| Crystal | Symmetry | Method | Remark | Excess enthalpy over a mechanical mixture of P312 RbSnInCl$_6$ and P312 RbSnInBr$_6$ [meV/atom] |
|---|---|---|---|---|
| RbSnInBr$_4$Cl$_2$ | C2, No. 5 | vdW-DF-cx | doubtful: the cell and its end members may not have kept one structure | -0.121 |